When InZrN2 (space group P4/mmm) (on the lattice of YZrN2) is calculated with PBEsol, the density of states within about 0.2 eV of the Fermi level is 0.292 states/eV per atom, the mean Fermi velocity is 7.761 10⁵ m/s, the shear modulus (Hill average) is 70.78 GPa, the Young's modulus (Hill average) is 186.7 GPa, the elastic constant C11 is 296.6 GPa and the elastic constant C12 is 88.18 GPa.

We ran WC on MoRu5 (space group P-62m, No. 189) and found that its density of states within about 0.2 eV of the Fermi level is 0.789 states/eV per atom.

When LiNbPt2 (space group P4/mmm, No. 123) (biaxial ε_∥ = +2%, (001) plane) is calculated with HSE06, the density of states within about 0.2 eV of the Fermi level is 0.423 states/eV per atom and the mean Fermi velocity is 7.843 10⁵ m/s.

When W2MoRu (space group Fm-3m, No. 225) (same cell size and shape as Nb2MoRu) is calculated with vdW-DF-C09, the density of states within about 0.2 eV of the Fermi level is 1.212 states/eV per atom and the mean Fermi velocity is 3.581 10⁵ m/s.

We ran HSE12 on Ti4AlC2Se (space group P-6m2, No. 187) and found that its density of states within about 0.2 eV of the Fermi level is 0.153 states/eV per atom.

When FePbGe (space group Ima2) is calculated with r2SCAN, the density of states within about 0.2 eV of the Fermi level is 0.475 states/eV per atom, the spin polarisation near the Fermi level is -5.81 % and the largest spin moment on one atom is 2.422 μB.

When TiSnSSe3 (space group Cm) (+2% biaxial strain in the (100) plane) is calculated with r2SCAN, the density of states within about 0.2 eV of the Fermi level is 0.231 states/eV per atom.

When Cu5Mg (space group R32, No. 155) is calculated with AM05, the density of states within about 0.2 eV of the Fermi level is 0.304 states/eV per atom.

We ran MS-B86bl on the (110) facet of Au4Sn2Bi3 (space group C2/m, No. 12) (7.9 Å thin film) and found that its density of states within about 0.2 eV of the Fermi level is 0.357 states/eV per atom.

When luzonite Cu3AsS4 (biaxial ε_∥ = +1.2%, (100) plane) is calculated with r2SCAN, the density of states within about 0.2 eV of the Fermi level is 0.071 states/eV per atom, the energy relative to the unstrained cell is 1.437 meV/atom and the mean in-plane stress, positive in tension is 1.144 GPa.

We ran HISS on ZrMoN2 (space group Amm2, No. 38) and found that its density of states within about 0.2 eV of the Fermi level is 0.154 states/eV per atom.

We ran HSE06 on the (10-10) facet of CrRh5 (space group P-62m, No. 189) (8.0 Å thin film) and found that its density of states within about 0.2 eV of the Fermi level is 0.783 states/eV per atom.

We ran SCAN+rVV10 on Ba2RuRhGe2 (space group P-4m2, No. 115) and found that its density of states within about 0.2 eV of the Fermi level is 0.555 states/eV per atom.

When ZrNb2W3 (space group P4/mmm, No. 123) (same cell size and shape as MoNb2W3) is calculated with LDA, the density of states within about 0.2 eV of the Fermi level is 0.923 states/eV per atom.

When the (100) facet of LaIrSbO (space group P4/nmm, No. 129) (12.6 Å thin film) is calculated with vdW-DF-C09, the density of states within about 0.2 eV of the Fermi level is 0.270 states/eV per atom.

We ran optB88-vdW on Zr5TiZn4 (space group P4/mmm, No. 123) and found that its density of states within about 0.2 eV of the Fermi level is 0.779 states/eV per atom.

We ran mBEEF on NbIrGe (space group P-6m2, No. 187) and found that its density of states within about 0.2 eV of the Fermi level is 0.276 states/eV per atom and its mean Fermi velocity is 4.603 10⁵ m/s.

We ran HSE06 on La4CSeS2 (space group P2/m, No. 10) and found that its density of states within about 0.2 eV of the Fermi level is 0.271 states/eV per atom.

We ran SCAN+rVV10 on a (100) film of Tc2P3 (about 10 Å thick, with Sb for the outermost P) and found that its density of states within about 0.2 eV of the Fermi level is 0.489 states/eV per atom.

When Ti3Ni (space group P4/mmm, No. 123) is calculated with r2SCAN, the density of states within about 0.2 eV of the Fermi level is 1.105 states/eV per atom and the mean Fermi velocity is 2.394 10⁵ m/s.

When Mg7Zn (space group P-6m2) (+1% uniaxial strain along [1-100], other dimensions held) is calculated with HSE06 (remark: doubtful), the density of states within about 0.2 eV of the Fermi level is 0.325 states/eV per atom.

When Tl2RuCl2Br4 (space group C2/m) is calculated with SOGGA, the density of states within about 0.2 eV of the Fermi level is 0.529 states/eV per atom, the spin polarisation near the Fermi level is -86.60 % and the largest spin moment on one atom is 1.266 μB.

When W4MoN5 (space group P-6m2, No. 187) (-1.5% biaxial strain in (11-20), no Poisson relaxation) is calculated with r2SCAN, the density of states within about 0.2 eV of the Fermi level is 0.504 states/eV per atom, the energy relative to the unstrained cell is 14.89 meV/atom and the mean in-plane stress, positive in tension is -15.61 GPa.

When TaW2Mo (space group Immm) (at 8 GPa) is calculated with PBEsol, the density of states within about 0.2 eV of the Fermi level is 0.388 states/eV per atom and the mean Fermi velocity is 8.077 10⁵ m/s.

We ran HSE06 on BaAg2 (space group P6/mmm) and found that its density of states within about 0.2 eV of the Fermi level is 0.304 states/eV per atom and its mean Fermi velocity is 8.125 10⁵ m/s.

When the (010) facet of NbV2C (space group Cmcm, No. 63) (8.8 Å thin film) is calculated with HSE06, the density of states within about 0.2 eV of the Fermi level is 0.631 states/eV per atom.

We ran r2SCAN on Nb2Cu (space group I4/mcm) and found that its density of states within about 0.2 eV of the Fermi level is 0.818 states/eV per atom.

We ran r2SCAN on the (110) facet of TaPd (space group P4/nmm, No. 129) (7.0 Å thin film) and found that its density of states within about 0.2 eV of the Fermi level is 0.696 states/eV per atom.

When IrAg2Ni (space group I4/mmm, No. 139) is calculated with OFR2 (remark: doubtful: the average over energy may be far from the value at the Fermi level itself, and can even change the other way), the density of states within about 0.2 eV of the Fermi level is 1.528 states/eV per atom.

When Mg2Y3In (space group P-3m1, No. 164) is calculated with SOGGA, the density of states within about 0.2 eV of the Fermi level is 0.935 states/eV per atom.

We ran optB88-vdW on La4Hg3Ga (space group R-3m, No. 166) and found that its density of states within about 0.2 eV of the Fermi level is 1.410 states/eV per atom.

We ran LDA on TaNb6In (space group Pm-3, No. 200) and found that its density of states within about 0.2 eV of the Fermi level is 0.960 states/eV per atom.